Simulation summary

- CdSnGeAsP [P1], element: Cd: r2SCAN, harmonic softest optical mode frequency at the Γ point (r2SCAN, negative for an unstable mode) 39 cm⁻¹, largest vibrational wavenumber at the Brillouin-zone centre (r2SCAN, LO shift omitted) 325 cm⁻¹, upper limit of the r2SCAN phonon spectrum 329 cm⁻¹, average phonon frequency (r2SCAN) 161 cm⁻¹, r2SCAN ratio of the top to the bottom of the first phonon gap (1 if gapless) 1.09, r2SCAN ZPE 29.9 meV per atom
- C2N3Ti8 [#12], element: Ti: r2SCAN, harmonic softest optical mode frequency at the Γ point (r2SCAN, negative for an unstable mode) 218 cm⁻¹, largest vibrational wavenumber at the Brillouin-zone centre (r2SCAN, LO shift omitted) 681 cm⁻¹, lowest wavenumber of the cell-doubling phonons calculated with r2SCAN (negative if imaginary) 93 cm⁻¹, most negative vibrational frequency with the r2SCAN meta-GGA (0 if all frequencies are real) 0 cm⁻¹, upper limit of the r2SCAN phonon spectrum 685 cm⁻¹, average phonon frequency (r2SCAN) 389 cm⁻¹
- Nb2Co3Si [P63/mmc]: r2SCAN, harmonic softest optical mode frequency at the Γ point (r2SCAN, negative for an unstable mode) 79 cm⁻¹, largest vibrational wavenumber at the Brillouin-zone centre (r2SCAN, LO shift omitted) 448 cm⁻¹, lowest wavenumber of the cell-doubling phonons calculated with r2SCAN (negative if imaginary) 54 cm⁻¹, most negative vibrational frequency with the r2SCAN meta-GGA (0 if all frequencies are real) 0 cm⁻¹, upper limit of the r2SCAN phonon spectrum 448 cm⁻¹, average phonon frequency (r2SCAN) 213 cm⁻¹